Calculated properties

Q: What does r²SCAN+U+rVV10 give for CdI2-type Cl₂V?
A: The Curie–Weiss θ is -221 K.
In the lab, Cl2V (P-3m1) shows a Curie-Weiss temperature of -437 K (CdI2 type, magnetic susceptibility).

Q: What does r²SCAN+U+rVV10 give for CaCs₂I₆Mn (P-3m1)?
A: The Curie–Weiss θ is -9.0 K.

Q: What does r²SCAN+U give for Fe3O2F4 (C2)?
A: The Curie–Weiss θ is -682 K.

Q: What does r²SCAN+U give for La₃MoO₆ (R-3)?
A: The Curie–Weiss θ is -4.3 K.